Calculated properties

## Pd2Pt6Ga (Imm2)
PBEsol results
unit cell volume: 265.3 Å³
number of atoms in the cell: 18
volume per atom: 14.74 Å³